DFT results

When electrons in La3AgSnS7 in P63 is calculated with HSE06 with spin–orbit coupling, the maximum power factor divided by relaxation time at 300 K is 10 ×10¹⁰ W/(m K² s), the maximum power factor divided by relaxation time at 600 K is 20 ×10¹⁰ W/(m K² s) and the maximum power factor divided by relaxation time at 900 K is 24 ×10¹⁰ W/(m K² s).
We ran r2SCAN with HSE06 band edges on As at the Se position in Ba<sub>2</sub>B<sub>4</sub>Se<sub>13</sub> in P2<sub>1</sub>/c, No. 14 (Wyckoff site 4e at 0.04, 0.15, 0.84, growth conditions giving the lowest defect formation energy) and found that its defect formation energy at the valence band maximum (q = +1) is 1.06 eV, its defect formation energy at the valence band maximum (q = 0) is 1.35 eV and its defect formation energy at the valence band maximum (q = -1) is 2.08 eV.
When intermetallic La<sub>3</sub>PdAu<sub>2</sub> in Cmmm, No. 65 is calculated with DFT-r2SCAN, the Au 5d orbital occupancy per atom is 9.5 and the DOS-weighted average of E − E<sub>F</sub> over occupied Au 5d states is -4.90 eV.
When BaReH<sub>9</sub> (barium rhenium hydride) in P6<sub>3</sub>/mmc, No. 194 is calculated with DFT-r2SCAN, the electron Fröhlich parameter α<sub>e</sub> is 5.75, the hole polaron coupling constant (Froehlich alpha) is 4.68, the h⁺ polaron binding energy is 125 meV, the polaron mass for holes is 4.4 m₀ and the average LO phonon energy is 25 meV.
We ran DFT-r2SCAN on LiTaRuSi (lithium tantalum ruthenium silicide) in F-43m, No. 216 and found that its ΔE(VB1–VB2) is 0.00 eV.
We ran DFT-HSE06 on C8H20BiCuI5N in P-1 and found that its calculated E<sub>g</sub>^dir is 3.07 eV, its calculated band gap including spin-orbit coupling is 2.09 eV and its calculated smallest direct gap including spin–orbit coupling (SOC) is 2.17 eV.
When a Cd<sub>3</sub>Te<sub>2</sub>Se(11-20) slab in P3m1, No. 156 is calculated with r2SCAN+rVV10, the specific surface energy is 0.37 J/m^2.
We ran DFT-r2SCAN on MgBr<sub>2</sub> (magnesium bromide) in P-31m, No. 162 and found that its magnetization M is 0.00 Bohr magnetons per atom.
We ran HSE12s on CN in Pnnm and found that its calculated energy gap is 5.66 eV.
When Pb3As2 in R-3m is calculated with Eliashberg theory (on r2SCAN's linear response, with PBEsol's spin-orbit correction), the Sommerfeld coefficient γ (r2SCAN, SOC-corrected where applicable) is 3.71 mJ/(mol K²), the dimensionless e-ph coupling constant is 0.52, the intrinsic London penetration depth from r²SCAN, with any correction for spin-orbit coupling is 121 nm, the λ⟨ω²⟩ (r2SCAN, with any SOC correction) is 52 meV² and the logarithmic average phonon frequency ω<sub>log</sub> in r2SCAN, including any spin-orbit correction is 7.5 meV.
When La<sub>8</sub>SiSe<sub>4</sub>S<sub>3</sub> in R-3m, No. 166 is calculated with r2SCAN+rVV10, the mean Bader effective charge Q<sub>B</sub> of La is 1.56 e, the mean Bader effective charge Q<sub>B</sub> of Si is -1.97 e, the mean Bader effective charge Q<sub>B</sub> of Se is -1.45 e and the mean Bader effective charge Q<sub>B</sub> of S is -1.58 e.
We ran DFT-r2SCAN on ordered ScIn<sub>0.2</sub>Ga<sub>0.8</sub> in P4/mmm, No. 123 and found that its interband contribution to ε<sub>2</sub> at 0.5 eV is 42, its interband contribution to ε<sub>2</sub> at 0.75 eV is 30, its interband contribution to ε<sub>2</sub> at 1 eV is 33, its interband contribution to ε<sub>2</sub> at 1.25 eV is 36, its interband contribution to ε<sub>2</sub> at 1.5 eV is 34 and its interband contribution to ε<sub>2</sub> at 2 eV is 24.
We ran DFT-r2SCAN on ordered Mg<sub>0.5</sub>Zn<sub>2.5</sub>Ag<sub>2</sub> in P4/mmm, No. 123 and found that its electric field gradient (EFG) V<sub>zz</sub> at magnesium nuclei is -0.16 ×10²¹ V/m², its (V<sub>xx</sub> − V<sub>yy</sub>)/V<sub>zz</sub> at the Mg site is 0.00, its size of the Mg NMR quadrupolar coupling C<sub>Q</sub> is 0.772 MHz and its highest ν<sub>NQR</sub>(Mg) is 0.232 MHz.
When MgGeP<sub>2</sub> in I-42d, No. 122 is calculated with DFT-r2SCAN (remark: signs depend on the cell's orientation), the electronic term of the EO tensor element r<sub>63</sub> is -3.73 pm/V and the electronic term of the EO tensor element r<sub>41</sub> is -3.48 pm/V.
We ran DFT-r2SCAN on intermetallic SrPt<sub>2</sub>Cd<sub>4</sub> in P4<sub>2</sub>/mnm, No. 136 and found that its average Bader volume per Sr atom is 19.5 Å^3, its average Bader volume per Pt atom is 27.6 Å^3 and its average Bader volume per Cd atom is 19.7 Å^3.
When Rb<sub>2</sub>TcBr<sub>6</sub> (rubidium technetium bromide) in Fm-3m, No. 225 is calculated with r2SCAN+rVV10, the electric field gradient (EFG) V<sub>zz</sub> at rubidium nuclei is 0.012 ×10²¹ V/m², the (V<sub>xx</sub> − V<sub>yy</sub>)/V<sub>zz</sub> at the Rb site is 0.00, the size of the Rb NMR quadrupolar coupling C<sub>Q</sub> is 0.039 MHz, the highest ν<sub>NQR</sub>(Rb) is 0.020 MHz, the electric field gradient (EFG) V<sub>zz</sub> at technetium nuclei is -0.022 ×10²¹ V/m² and the (V<sub>xx</sub> − V<sub>yy</sub>)/V<sub>zz</sub> at the Tc site is 0.00.
We ran r2SCAN+rVV10 on Ba<sub>6</sub>ZnN<sub>2</sub> (barium zinc nitride) in C2/m, No. 12 and found that its shortest Ba–N bond length is 2.50 Å and its shortest Ba–Zn bond length is 3.39 Å.
We ran WC on Ba<sub>4</sub>Au<sub>2</sub>BiP (barium gold bismuth phosphide) in Pmmm, No. 47 (remark: doubtful: the gap is so narrow that the bands may be crossed or inverted) and found that its calculated energy gap is 0.04 eV.
We ran DFT-r2SCAN on intermetallic BaMg<sub>2</sub>ZnGa in I4mm, No. 107 and found that its electric field gradient (EFG) V<sub>zz</sub> at gallium nuclei is 2.84 ×10²¹ V/m², its (V<sub>xx</sub> − V<sub>yy</sub>)/V<sub>zz</sub> at the Ga site is 0.00, its size of the Ga NMR quadrupolar coupling C<sub>Q</sub> is 11.7 MHz and its highest ν<sub>NQR</sub>(Ga) is 5.86 MHz.
When ordered In<sub>0.5</sub>Al<sub>0.5</sub>S in Ima2, No. 46 is calculated with OFR2, the V/N is 23.2 Å3/atom.
We ran r2SCAN+rVV10 on Fm-3m NaCl(100) on Pm-3m CsPbCl3(100) and found that its interfacial work of separation is 0.359 J/m^2, its minimum interfacial distance is 2.94 Å and its dipole-induced potential shift at the interface is -0.130 eV.
We ran DFT-PBEsol on a neutral Nb-on-As antisite in Nb5SiAs2 in C2/c (32-atom cell) (remark: doubtful: it relaxed to a cell whose proportions differ from the given one's by over 8%) and found that its DOS near E<sub>F</sub> (about ±0.4 eV) is 0.575 states/eV per atom.
When CaNi2Fe(PO4)3 in Imma is calculated with r2SCAN+U, the hole effective mass along a is 2.6 m₀, the m*<sub>h</sub>,∥c is 9.1 m₀ and the b-axis hole mass m<sub>h</sub>,b is 12 m₀.
We ran DFT-HSE06 on YFeIrO<sub>6</sub> (yttrium iron iridium oxide) in P-31c, No. 163 and found that its maximum absolute local magnetic moment on Fe (atomic-sphere integration) is 4.07 Bohr magnetons, its maximum absolute local magnetic moment on Ir (atomic-sphere integration) is 1.12 Bohr magnetons and its maximum absolute local magnetic moment on O (atomic-sphere integration) is 0.12 Bohr magnetons.
When Cs<sub>2</sub>SrPuO<sub>6</sub> (cesium strontium plutonium oxide) in Fm-3m, No. 225 is calculated with DFT-r2SCAN, the G is 34.1 GPa, the tensile modulus is 87.5 GPa, the Poisson's ratio (μ) is 0.28, the theoretical density is 6.29 g/cm³, the B is 66.6 GPa and the elastic anisotropy (universal index) is 0.09.
When Cs<sub>2</sub>NaVClF<sub>5</sub> in I4mm, No. 107 ((101)-layered antiferromagnetic order) is calculated with DFT-PBEsol, the largest atomic spin magnetic moment is 1.778 Bohr magnetons and the relative energy vs. FM start is -2.04 meV per V atom.
When interstitial Al in K<sub>2</sub>LiAlH<sub>6</sub> (potassium lithium aluminum hydride) in R-3m, No. 166 is calculated with DFT-HSE06, the ε(+1/0) − E<sub>v</sub> is 3.04 eV, the E<sub>c</sub> − ε(+1/0) is 0.65 eV, the ε(0/-1) − E<sub>v</sub> is 3.19 eV and the E<sub>c</sub> − ε(0/-1) is 0.50 eV.
When RbNa<sub>2</sub>BiCl<sub>6</sub> (rubidium sodium bismuth chloride) in R3, No. 146 is calculated with r2SCAN+rVV10, the electric field gradient (EFG) V<sub>zz</sub> at rubidium nuclei is 2.64 ×10²¹ V/m², the (V<sub>xx</sub> − V<sub>yy</sub>)/V<sub>zz</sub> at the Rb site is 0.00, the size of the Rb NMR quadrupolar coupling C<sub>Q</sub> is 8.53 MHz, the highest ν<sub>NQR</sub>(Rb) is 4.27 MHz, the electric field gradient (EFG) V<sub>zz</sub> at bismuth nuclei is -4.10 ×10²¹ V/m² and the (V<sub>xx</sub> − V<sub>yy</sub>)/V<sub>zz</sub> at the Bi site is 0.00.
We ran r2SCAN+rVV10 on F-43m InP(110) on F-43m AlSb(110) (remark: this method missed its lab check) and found that its conduction band offset (film relative to the substrate) is -0.91 eV.
When the LaYO<sub>3</sub>–BaZr<sub>x</sub>Hf<sub>1−x</sub>O<sub>3</sub> (x = 0.75) heterointerface grown on LaYO<sub>3</sub>(001) is calculated with a dielectric-dependent hybrid with spin–orbit coupling (remark: this method failed a lab check: barrier for electrons), the conduction band offset (second layer relative to the first layer) is -1.867 eV.
We ran r2SCAN+SOC on Sc<sub>5</sub>HfN<sub>6</sub> (scandium hafnium nitride) in C2/m, No. 12 and found that its calculated energy gap is 0.00 eV.
When Sn2Si5 in R3m (on the lattice of Ge2Si5) is calculated with DFT-PBEsol, the DOS near E<sub>F</sub> (about ±0.4 eV) is 0.114 states/eV per atom.